First-principles data

| crystal | symmetry | system | theory | remark | result |
|---|---|---|---|---|---|
| K3Zn2O4 | C2/c | - | DFT (r2SCAN) | - | Fermi-level DOS projected onto Zn 3d orbitals (per eV per Zn atom) 0.31; Fermi-level DOS projected onto O 2p orbitals (per eV per O atom) 1.03 |
| BaCa6Mg6 | No. 71 | - | DFT (r2SCAN) | - | E_f -0.04 eV per atom |
| Na2ZrBr6 | No. 225 | - | DFT-LDA | doubtful: it includes the strain energy of another functional's geometry | E_f -1.65 eV per atom |
| ordered Mg0.25Cd0.75S | No. 215 | - | G₀W₀@r2SCAN (with r2SCAN's spin-orbit coupling added) | - | calculated G0W0+SOC direct band gap 3.10 eV; calculated direct QP gap minus fundamental QP gap (G_0W_0, SOC included) 0.00 eV |
| V2Ru2CoNiPt2 | No. 47 | 1 + 1 superlattice | DFT (r2SCAN) | - | E_f -0.30 eV per atom |
| RhPd3Si4 | No. 6 | - | DFT (r2SCAN) | - | Im ε_inter at ħω = 3 eV 16; Im ε_inter at ħω = 5 eV 11 |
| ordered LaMg0.5Cd0.5 | No. 123 | - | TM | - | density of states within about 0.2 eV of the Fermi energy 1.104 states/eV per atom; mean magnitude of the group velocity on the Fermi surface 2.871 10⁵ m/s |
| Ni6BAs2 | P-62m | - | DFT (r2SCAN) | - | average imaginary part of the interband relative permittivity (800–2500 nm) 34 |
| LaYCu2O2Te2 | No. 99 | holes | r2SCAN + SOC | - | S (300 K, doping 1e+18 cm⁻³) 433 uV/K; S (300 K, doping 1e+19 cm⁻³) 245 uV/K; S (300 K, doping 1e+20 cm⁻³) 110 uV/K; S (300 K, doping 1e+21 cm⁻³) 46 uV/K |
| R-3m Sb(01-15) on Pnma SrCaSi(001) | - | - | r2SCAN+rVV10 | this method failed a lab check: work of separation | work of separation 0.957 J/m^2 |
| LaRhPd4 | No. 65 | - | DFT (r2SCAN) | - | ⟨q_Bader⟩(La) 1.70 e; ⟨q_Bader⟩(Rh) -0.29 e; ⟨q_Bader⟩(Pd) -0.35 e |
| Cr3Fe5 | No. 65 | -1% biaxial strain in the (001) plane | DFT (PBEsol) | doubtful | unit cell dimension a 6.877 Å; unit-cell edge length b 6.887 Å; cell parameter along the c axis 3.511 Å; mass density 8.693 g/cm³; average nearest-neighbor distance 2.420 Å; shortest Cr nearest-neighbour distance 2.407 Å |
| SrYCu2 | No. 38 | - | DFT (r2SCAN) | - | calculated E_gap 0.00 eV |
| SrCo2(PO4)2 | No. 2 | - | r2SCAN+U | - | C44 32.3 GPa; C55 33.6 GPa; C66 31.6 GPa; C14 -11.6 GPa; C15 -0.8 GPa; C16 -2.2 GPa |
| ordered CuAlSe1.5S0.5 | No. 5 | - | hybrid DFT (HSE06) | - | calculated E_gap 2.52 eV |
| BiICl2 | No. 12 | - | r2SCAN+rVV10 | - | conduction-band effective mass 0.74 m_e |